DFT results

We ran hybrid DFT (HSE06) on FeCr3(PO4)6 (P1) and found that its sizes of the largest moments within atomic spheres (Fe) is 3.97 μB, its sizes of the largest moments within atomic spheres (Cr) is 1.69 μB and its sizes of the largest moments within atomic spheres (O) is 0.22 μB.